Computed values

According to BEEF-vdW, Y3PdLi2 [P4/mmm] has a unit cell volume of 144.6 Å³ and a number of atoms in the cell of 6. At the r²SCAN level, Ni14VSi [P4/mmm, no. 123] shows a unit-cell volume (16 atoms) of 169.4 Å³. At the GGA-PBEsol level, Sn6AgPd [R-3, no. 148] shows a conventional cell volume (hexagonal axes, 24 atoms) of 584.4 Å³. According to LDA, ZrSn2GeSi2N8 [Pm] has a volume of the unit cell (Z = 1) of 189.9 Å³ and a volume per atom of 13.56 Å³. At the r²SCAN level, Al3Ga3P2As4 [P3m1, no. 156] shows a cell volume V (Z = 1) of 263.9 Å³ and a volume per atom of 21.99 Å³. According to r²SCAN, BaGe [I41/amd] has a volume of the conventional unit cell of 538.1 Å³, a number of atoms in the cell of 16 and a volume per atom of 33.63 Å³. According to PET-OMAD-S (machine-learned potential), Na3K3Sb2AsH3 [R3, no. 146] has a conventional cell volume (hexagonal axes, Z = 3) of 956.9 Å³. According to r²SCAN, MnBa2O4 [Pnma, no. 62] has a unit cell volume of 464.0 Å³ and a number of atoms in the cell of 28. According to SevenNet-0 (machine-learned potential), Ga4P3As [Cm, no. 8] has a volume of the unit cell of 344.0 Å³, a number of formula units Z of 2 and a volume per atom of 21.50 Å³. According to r²SCAN, Nb2Co3Be12Ga2 [R-3m] has a cell volume (hexagonal axes, 57 atoms) of 572.9 Å³. At the HSE level, AuLaSi [P63mc, no. 186] shows a volume of the conventional unit cell of 139.5 Å³ and a number of atoms in the cell of 6. According to SevenNet-l3i5 (machine-learned potential), SrSnO3 (strontium tin oxide) [Imma, no. 74] has a conventional cell volume (Z = 4) of 275.7 Å³. According to r2SCAN+rVV10, BS (boron monosulfide) [P42/m, no. 84] has a conventional cell volume (8 atoms) of 103.8 Å³. At the GGA-PBEsol level, Al5Fe4Nb [C2/m, no. 12] shows a cell volume V (Z = 2) of 250.2 Å³. According to HSE06+D3, SnCoBi2O6 [P21/c, no. 14] has a conventional cell volume of 516.8 Å³ and a number of atoms in the cell of 40. According to r2SCAN+rVV10, SnGa2GeS6 [Fdd2, no. 43] has a cell volume V (160 atoms) of 3778 Å³.